Formula & Space group & Case & Theory & Remark & Result \\
\hline
As4BeCdSn2 & I-4 & electrons in the conduction band & r2SCAN with spin–orbit coupling & The undoped crystal's own electrons and holes change the coefficient by 10 μV/K or more up to 10¹⁸ per cm³ at 900 K, and the second set's often at heavier doping and lower temperature too. Those values hang on the gap, and on giving electrons and holes the same relaxation time. r2SCAN usually makes a gap too narrow. HSE06 gives these bands a gap of 0.77 eV & maximum S²σ/τ at 300 K 3.9 ×10¹⁰ W/(m K² s); maximum S²σ/τ at 600 K 16 ×10¹⁰ W/(m K² s); maximum S²σ/τ at 900 K 38 ×10¹⁰ W/(m K² s) \\
quaternary Heusler AlCoFeTi & - & electrons in the conduction band & HSE06 with spin–orbit coupling & - & maximum S²σ/τ at 300 K 39 ×10¹⁰ W/(m K² s); maximum S²σ/τ at 600 K 82 ×10¹⁰ W/(m K² s); maximum S²σ/τ at 900 K 110 ×10¹⁰ W/(m K² s) \\
Bi2BrErO4 & P4/mmm & holes & r2SCAN with spin–orbit coupling & - & maximum S²σ/τ at 300 K 14 ×10¹⁰ W/(m K² s); maximum S²σ/τ at 600 K 39 ×10¹⁰ W/(m K² s); maximum S²σ/τ at 900 K 57 ×10¹⁰ W/(m K² s) \\
AlCu2InSSe3 & P1 & holes & HSE06 with spin–orbit coupling & - & maximum S²σ/τ at 300 K 14 ×10¹⁰ W/(m K² s); maximum S²σ/τ at 600 K 43 ×10¹⁰ W/(m K² s); maximum S²σ/τ at 900 K 66 ×10¹⁰ W/(m K² s) \\
CsCl-type strontium sulfide & - & electrons in the conduction band & r2SCAN with spin–orbit coupling & - & maximum S²σ/τ at 300 K 10 ×10¹⁰ W/(m K² s); maximum S²σ/τ at 600 K 36 ×10¹⁰ W/(m K² s); maximum S²σ/τ at 900 K 69 ×10¹⁰ W/(m K² s) \\
LaF3 & P63/mmc & electrons & HSE06 with spin–orbit coupling & The electrons are so heavy that they may hop rather than move in bands, which the calculation assumes & maximum S²σ/τ at 300 K 6.4 ×10¹⁰ W/(m K² s); maximum S²σ/τ at 600 K 4.8 ×10¹⁰ W/(m K² s) \\
Ag2BaSeSiTe3 & P1 & holes & HSE06 with spin–orbit coupling & - & maximum S²σ/τ at 300 K 2.4 ×10¹⁰ W/(m K² s); maximum S²σ/τ at 600 K 6.5 ×10¹⁰ W/(m K² s); maximum S²σ/τ at 900 K 12 ×10¹⁰ W/(m K² s) \\
Cu2GeS4Sr & P3221 & electrons in the conduction band & r2SCAN with spin–orbit coupling & - & maximum S²σ/τ at 300 K 7.9 ×10¹⁰ W/(m K² s); maximum S²σ/τ at 600 K 18 ×10¹⁰ W/(m K² s); maximum S²σ/τ at 900 K 24 ×10¹⁰ W/(m K² s) \\
B2HfO6Sr & R-3 & electrons in the conduction band & r2SCAN with spin–orbit coupling & - & maximum S²σ/τ at 300 K 17 ×10¹⁰ W/(m K² s); maximum S²σ/τ at 600 K 28 ×10¹⁰ W/(m K² s); maximum S²σ/τ at 900 K 27 ×10¹⁰ W/(m K² s) \\
N2NaNb & R-3m & electrons in the conduction band & r2SCAN with spin–orbit coupling & The undoped crystal's own electrons and holes change the coefficient by 10 μV/K or more up to 10¹⁸ per cm³ at 900 K, and the second set's often at heavier doping and lower temperature too. Those values hang on the gap, and on giving electrons and holes the same relaxation time. r2SCAN usually makes a gap too narrow. HSE06 gives these bands a gap of 1.88 eV & maximum S²σ/τ at 300 K 12 ×10¹⁰ W/(m K² s); maximum S²σ/τ at 600 K 46 ×10¹⁰ W/(m K² s); maximum S²σ/τ at 900 K 89 ×10¹⁰ W/(m K² s) \\
Bi2S3Sb2 & R-3m & electrons in the conduction band & HSE06 with spin–orbit coupling & - & maximum S²σ/τ at 300 K for abs(S) ≥ 100 μV/K 9.9 ×10¹⁰ W/(m K² s) \\
Al2GaO6Sc & C2/c & holes & HSE06 with spin–orbit coupling & - & maximum S²σ/τ at 300 K 16 ×10¹⁰ W/(m K² s); maximum S²σ/τ at 600 K 31 ×10¹⁰ W/(m K² s); maximum S²σ/τ at 900 K 34 ×10¹⁰ W/(m K² s) \\
PSbSnZn & Cc & holes & HSE06 with spin–orbit coupling & - & maximum S²σ/τ at 300 K for abs(S) ≥ 100 μV/K 3.8 ×10¹⁰ W/(m K² s); maximum S²σ/τ at 600 K for abs(S) ≥ 100 μV/K 17 ×10¹⁰ W/(m K² s); maximum S²σ/τ at 900 K for abs(S) ≥ 100 μV/K 40 ×10¹⁰ W/(m K² s) \\
tetraindium tritelluride & Pnnm & holes & HSE06 with spin–orbit coupling & - & maximum S²σ/τ at 300 K for abs(S) ≥ 100 μV/K 2.6 ×10¹⁰ W/(m K² s) \\
Ge2STe & P21/m & electrons in the conduction band & r2SCAN with spin–orbit coupling & The undoped crystal's own electrons and holes change the coefficient by 10 μV/K or more up to 10¹⁸ per cm³ at 600 K and up to 10¹⁹ at 900 K, and the second set's often at heavier doping and lower temperature too. Those values, of which some even have their sign reversed, hang on the gap, and on giving electrons and holes the same relaxation time. r2SCAN usually makes a gap too narrow. HSE06 gives these bands a gap of 0.83 eV & maximum S²σ/τ at 300 K for abs(S) ≥ 100 μV/K 7.1 ×10¹⁰ W/(m K² s) \\
Ag2Ga2Te3Se & C2 & holes & r2SCAN with spin–orbit coupling & The undoped crystal's own electrons and holes change the coefficient by 10 μV/K or more up to 10¹⁸ per cm³ at 900 K, and the second set's often at heavier doping and lower temperature too. Those values hang on the gap, and on giving electrons and holes the same relaxation time. r2SCAN usually makes a gap too narrow. HSE06 gives these bands a gap of 1.11 eV & maximum S²σ/τ at 300 K 5.6 ×10¹⁰ W/(m K² s); maximum S²σ/τ at 600 K 19 ×10¹⁰ W/(m K² s); maximum S²σ/τ at 900 K 32 ×10¹⁰ W/(m K² s) \\